Calculations on NaAuF2 in P6_3/mmc, hexagonal with r2SCAN+rVV10 yield a unit cell volume (Z = 2) of 102.2 Å³. Calculations on LaNiCl in P-3m1, trigonal with r2SCAN+rVV10 yield a volume of the conventional unit cell of 148.2 Å³ and a number of formula units Z of 2. Calculations on LaAuCdSb2 in P3m1, trigonal with r2SCAN+SOC yield a cell volume V of 149.2 Å³ and a number of atoms in the cell of 5. Calculations on Zr3Ni4Ge4 in Immm, orthorhombic with MACE-MPA-0 (machine-learned potential) yield a volume of the conventional unit cell (22 atoms) of 336.2 Å³. With r2SCAN meta-GGA, we obtain for Nb3O4N2 in P4_2/n, tetragonal a volume of the conventional unit cell (36 atoms) of 427.3 Å³. With DFT (PBEsol), we obtain for rock-salt yttrium monosulphide a cell volume of 162.4 Å³ and a number of formula units Z of 4. With r2SCAN meta-GGA, we obtain for InGa2 in I4/mmm, tetragonal a unit cell volume of 124.5 Å³ and a number of formula units Z of 2. With revTPSS, we obtain for chalcopyrite silver aluminium diselenide a cell volume of 393.2 Å³ and a number of formula units Z of 4. Calculations on zinc-blende SiGe with DFT (PBE) yield a conventional cell volume (8 atoms) of 176.8 Å³ and a volume per atom of 22.10 Å³. Calculations on Sc2Co17 in R-3m, rhombohedral with r2SCAN meta-GGA yield a unit cell volume (hexagonal axes) of 688.0 Å³, a number of atoms in the cell of 57 and a volume per atom of 12.07 Å³. With DFT-LDA, we obtain for SnPbSeTe in P6_3mc, hexagonal a unit cell volume (Z = 2) of 279.4 Å³. Calculations on Cr2B3 in Cmcm with DFT (PBE) yield a volume of the conventional unit cell (Z = 4) of 156.8 Å³. With DFT-LDA, we obtain for magnesite (magnesium carbonate) a unit cell volume (hexagonal axes, Z = 6) of 273.1 Å³. With r2SCAN+rVV10, we obtain for MgZn2P2 in Fdd2, orthorhombic a unit cell volume of 746.8 Å³, a number of atoms in the cell of 40 and a volume per atom of 18.67 Å³. With DFT (PBE), we obtain for La6Fe6P17 in I-43m, cubic a volume of the unit cell of 1074 Å³ and a number of atoms in the cell of 58. Calculations on RbAu in Pm-3m with MACE-MPA-0 (machine-learned potential) yield a cell volume of 72.97 Å³ and a number of atoms in the cell of 2. With r2SCANh, we obtain for ZrAu2 in I4/mmm, tetragonal a volume of the unit cell (6 atoms) of 112.0 Å³ and a volume per atom of 18.66 Å³. Calculations on ZrMnIrGe in F-43m, cubic with HISS yield a conventional cell volume of 235.5 Å³ and a number of atoms in the cell of 16. Calculations on C7H3Br2NO5 in P21/c with r2SCAN+rVV10 yield a unit cell volume of 892.8 Å³ and a number of formula units Z of 4. With r2SCAN-L, we obtain for Ni2AgIn2 in P3m1 a conventional cell volume of 86.56 Å³, a number of atoms in the cell of 5 and a volume per atom of 17.31 Å³. Calculations on GaAl2B2N5 in Imm2, orthorhombic with optPBE-vdW yield a cell volume (Z = 2) of 176.9 Å³. Calculations on AgMnSe2 in R3m with r2SCAN meta-GGA (remark: not the ground state) yield a unit cell volume (hexagonal axes) of 262.1 Å³ and a number of atoms in the cell of 12. With PBEsol+D3(BJ), we obtain for AgHS in Aem2, orthorhombic (remark: doubtful: it relaxed to a cell whose proportions differ from the given one's by over 8%) a unit cell volume of 196.5 Å³, a number of atoms in the cell of 12 and a volume per atom of 16.38 Å³. Calculations on LiCu2VS4 in P-42m, tetragonal with PET-OMat-S (machine-learned potential) yield a conventional cell volume of 172.6 Å³ and a number of atoms in the cell of 8.